Simulation summary

Q: What does rVV10 give for K3Cr2P3S12 (P21/c, monoclinic) (remark: it relaxed far from the starting structure)?
A: The unit-cell volume (Z = 4) is 2046 Å³.

Q: What does r2SCAN+rVV10 give for bcc elemental tantalum?
A: The unit-cell volume is 35.76 Å³ and the number of atoms in the cell is 2.

Task: estimate the DFT (PBEsol) result for Ca2Mg3Au (R-3m, rhombohedral).
Answer: unit-cell volume (hexagonal axes) 440.4 Å³, number of formula units Z 3 and volume per atom 24.46 Å³

Task: estimate the vdW-DF-cx result for B1 beryllium telluride.
Answer: unit-cell volume (8 atoms) 152.8 Å³

Q: What does DFT (r2SCAN) give for CuAl7Ta16O48 (Cmmm, orthorhombic)?
A: The unit-cell volume is 1558 Å³ and the number of formula units Z is 2.

Task: estimate the PET-OMat-S (machine-learned potential) result for IrNi4 (I4/m).
Answer: unit-cell volume (Z = 2) 115.8 Å³

Q: What does hybrid DFT (HSE06) give for MgGa2Te4 (I-4, tetragonal)?
A: The unit-cell volume is 457.8 Å³ and the number of formula units Z is 2.

Task: estimate the DFT (r2SCAN) result for La5In2Sn (I4/mcm, tetragonal).
Answer: unit-cell volume 1061 Å³, number of atoms in the cell 32 and volume per atom 33.17 Å³

Q: What does DFT (r2SCAN) give for Ni2Pd4CuAu (P4/mmm, tetragonal)?
A: The unit-cell volume is 111.2 Å³, the number of atoms in the cell is 8 and the volume per atom is 13.90 Å³.

Task: estimate the PBE+D3(BJ) result for MnReS4 (P-1, triclinic).
Answer: unit-cell volume 201.9 Å³ and number of atoms in the cell 12

Task: estimate the hybrid DFT (HSE06) result for Rb2SrO2 (Pbcn, orthorhombic).
Answer: unit-cell volume (Z = 4) 486.2 Å³

Task: estimate the hybrid DFT (HSE06) result for Ir2GaAl (P4/mmm, tetragonal).
Answer: unit-cell volume 54.38 Å³ and number of formula units Z 1

Q: What does DFT (PBEsol) give for CaRh3Si2 (P6/mmm, hexagonal)?
A: The unit-cell volume is 95.21 Å³ and the number of formula units Z is 1.

Q: What does DFT (PBEsol) give for spinel trigermanium tetranitride?
A: The unit-cell volume (Z = 8) is 557.9 Å³.

Task: estimate the DFT (r2SCAN) result for Ti2W2C3 (I4/mmm, tetragonal).
Answer: unit-cell volume 160.9 Å³ and number of atoms in the cell 14

Task: estimate the DFT (PBE) result for molybdenum (Fm-3m, cubic).
Answer: unit-cell volume (4 atoms) 63.95 Å³

Q: What does MACE-MPA-0 (machine-learned potential) give for Hf4PtCu (P2/m, monoclinic)?
A: The unit-cell volume is 115.0 Å³, the number of atoms in the cell is 6 and the volume per atom is 19.17 Å³.

Q: What does DFT (PBE) give for Ru2PtNi (P3m1, trigonal)?
A: The unit-cell volume is 54.71 Å³ and the number of formula units Z is 1.

Task: estimate the DFT (r2SCAN) result for Au4ZnGa2 (R-3m, rhombohedral).
Answer: unit-cell volume (hexagonal axes) 366.0 Å³ and number of atoms in the cell 21

Task: estimate the DFT (r2SCAN) result for In3Ga3P2As4 (P3m1, trigonal).
Answer: unit-cell volume (12 atoms) 296.4 Å³

Q: What does DFT (r2SCAN) give for BaAs2P (C2/m, monoclinic)?
A: The unit-cell volume is 438.7 Å³ and the number of atoms in the cell is 16.

Task: estimate the DFT (LDA) result for Ta2O5 (Cmmm).
Answer: unit-cell volume (Z = 2) 187.8 Å³

Q: What does DFT (PBEsol) give for Sc4YN5 (R-3m)?
A: The unit-cell volume (hexagonal axes) is 353.7 Å³ and the number of atoms in the cell is 30.

Q: What does DFT (LDA) give for InGaS3 (R32, rhombohedral)?
A: The unit-cell volume (hexagonal axes, Z = 6) is 586.4 Å³ and the volume per atom is 19.55 Å³.